{"formula": "Mg3Ag4Ga", "sg": "Immm", "xc": "r2SCAN", "formation energy per atom [eV atom⁻¹]": -0.14}
{"formula": "NiCrO4", "sg": "Cmcm, orthorhombic", "case": "(011) face", "xc": "r2SCAN", "surface ionization potential [eV]": 7.35}
{"formula": "PbO2", "sg": "Pnma, orthorhombic", "case": "300 K", "xc": "r2SCAN", "a-axis phonon thermal conductivity κ_ph [W m⁻¹ K⁻¹]": 3.9, "κ_ph ∥ b [W m⁻¹ K⁻¹]": 6.5, "κ_L,c [W m⁻¹ K⁻¹]": 5.6}
{"formula": "ScUS4", "sg": "C2/m, monoclinic", "xc": "r²SCAN+rVV10", "electron effective mass at 8° from the c axis [m_0]": 4.1, "electron effective mass along b [m_0]": 8.6, "electron effective mass at 8° from the normal to the bc plane [m_0]": 16}
{"formula": "C15H18N2O5", "sg": "P-1, triclinic", "xc": "r²SCAN+rVV10", "m_e* (2° from [110]) [m_0]": 6.4, "effective mass of electrons at an angle of 24° to the crystallographic a axis [m_0]": 15}
{"formula": "SrCaNiZn", "sg": "R3m, rhombohedral", "xc": "r²SCAN+rVV10", "energy of exfoliation [meV/Å²]": 47.7, "E_exf per atom [meV atom⁻¹]": 180, "Fermi-level DOS of the isolated layer [per eV per atom]": 0.64, "electrostatic potential step across the monolayer [eV]": 0.13, "layer thickness z_max − z_min from atomic coordinates [Å]": 3.79}
{"formula": "Sr2Pd3Bi4", "sg": "I4/mmm, tetragonal", "xc": "r²SCAN+rVV10", "Sr 4d partial density of states at the Fermi level per eV per Sr atom": 0.33, "Pd 4d partial density of states at the Fermi level per eV per Pd atom": 0.25, "Bi 6s partial density of states at the Fermi level per eV per Bi atom": 0.029, "Bi 6p partial density of states at the Fermi level per eV per Bi atom": 0.46}
{"formula": "TlBeCrTe3", "sg": "P21/m, monoclinic", "xc": "r²SCAN+rVV10", "first-neighbor distance r(Be–Te) [Å]": 2.42, "first-neighbor distance r(Cr–Te) [Å]": 2.71, "first-neighbor distance r(Tl–Te) [Å]": 3.35}
{"formula": "TaNbPd", "sg": "P4/nmm", "case": "-1.5% biaxial strain in the (001) plane", "xc": "SCAN+rVV10", "density of electronic states g(E) within roughly 0.2 eV on either side of the Fermi level [states/eV per atom]": 0.699}
{"formula": "VMoRh2", "sg": "Cmmm, orthorhombic", "xc": "r2SCAN", "elastic modulus c11 [GPa]": 512, "elastic modulus c12 [GPa]": 189, "elastic modulus c13 [GPa]": 104, "elastic modulus c22 [GPa]": 451, "elastic modulus c23 [GPa]": 187, "elastic modulus c33 [GPa]": 520}
{"formula": "Dy2MgTiO6", "sg": "Pm, monoclinic", "xc": "r²SCAN, static, by perturbation theory", "static powder d_eff [pm/V]": 3.58, "maximum static SHG coefficient for parallel polarizations [pm/V]": 5.69}
{"formula": "hilgardite-type Eu2B5O9Cl", "xc": "r²SCAN shifted to the HSE06 gap", "refractive index n_a at 589 nm": 1.69, "index of refraction along b at a wavelength of 589 nm": 1.70, "refractive index at 589 nm for light polarized along c": 1.68}
{"formula": "Ni3Ir2Ga3", "sg": "Cmmm, orthorhombic", "xc": "r2SCAN", "interband ε_2 at 3 eV": 11, "interband ε_2 at 5 eV": 7.6}
{"formula": "BaAl(BO3)F2", "sg": "P63/m", "case": "holes", "xc": "r²SCAN+SOC", "remark": "The holes are so heavy that they may hop rather than move in bands, which the calculation assumes", "maximum power factor divided by relaxation time at 300 K [×10¹⁰ W/(m K² s)]": 22, "maximum power factor divided by relaxation time at 600 K [×10¹⁰ W/(m K² s)]": 25, "maximum power factor divided by relaxation time at 900 K [×10¹⁰ W/(m K² s)]": 24}
{"formula": "L12 Ni3Pt", "sg": "Pm-3m", "xc": "r2SCAN", "formation energy per atom [eV atom⁻¹]": -0.09}
{"formula": "SrGa2Te2Se2", "sg": "Cccm, orthorhombic", "case": "600 K", "xc": "r²SCAN+rVV10", "median group speed of heat-carrying modes in the direction of best heat conduction [km/s]": 1.5, "median lifetime of heat-carrying phonons along the direction of highest thermal conductivity [ps]": 4.6}
{"formula": "diamond cubic Si", "sg": "Fd-3m", "case": "N on Si's site next to Te on Si's site", "xc": "HSE06", "association energy (N_{Si}[0] + Te_{Si}[+1] ⇌ (N_{Si}-Te_{Si})[+1], isolated defects minus complex) [eV]": 2.49}
{"formula": "Pt9Cu2Zn", "sg": "P4/mmm, tetragonal", "xc": "r2SCAN", "N(E_F) [per eV per atom]": 0.75}
{"formula": "Y2SiO4Se", "sg": "Pbcm, orthorhombic", "xc": "r2SCAN", "K/μ": 1.77, "longitudinal acoustic velocity [km/s]": 6.32, "speed of sound (transverse waves) [km/s]": 3.59, "average sound speed v_avg [km/s]": 3.99, "Debye temperature (Θ_D) [K]": 492, "minimum phonon thermal conductivity [W m⁻¹ K⁻¹]": 1.3}
{"formula": "RbK2LaBr6", "sg": "R3", "xc": "B1WC", "cell volume per atom [Å³/atom]": 41.2}
{"formula": "CdHfO3", "sg": "R-3", "xc": "HLE17", "remark": "doubtful", "hole effective mass (harmonic mean over directions) [m_0]": 2.246}
{"formula": "Sc2CoNi", "sg": "P4/mmm", "xc": "r2SCAN", "net magnetization [μ_B/atom]": 0.19}
{"formula": "Ca3AsCl3", "sg": "Pm-3m, cubic", "case": "antisite As on the Cl sublattice, at the defect's most favorable μ limit", "xc": "r²SCAN+rVV10 with HSE06 band edges", "formation energy (E_F = E_g/2) [eV]": 1.51}
{"formula": "Mg6Se5S", "sg": "C2/m, monoclinic", "xc": "GW (G₀W₀@r²SCAN)", "computed band gap E_g [eV]": 3.66}